Calculated properties

Within CHGNet 0.3.0 (machine-learned potential), chalcopyrite CuGaSe2 is found to have a unit-cell volume of 360.9 Å³ and a number of atoms in the cell of 16.
WReSe2Te2 (P3m1) was studied in PBE+D3(BJ), where its volume of the conventional unit cell (Z = 1) equals 130.3 Å³.